Formula & Symmetry & Functional & Stiffness matrix element C$_{11}$ [GPa] & Stiffness matrix element C$_{12}$ [GPa] & Stiffness matrix element C$_{13}$ [GPa] & Stiffness matrix element C$_{22}$ [GPa] & Stiffness matrix element C$_{23}$ [GPa] & Stiffness matrix element C$_{33}$ [GPa] \\
\hline
K$_2$CrOF$_5$ & Cmcm, No. 63 & r2SCAN+U & 31.4 & 15.4 & 17.1 & 32.6 & 19.9 & 40.5 \\
NiGaO$_3$ & P-1, No. 2 & r2SCAN+U & 359 & 164 & 138 & 346 & 133 & 333 \\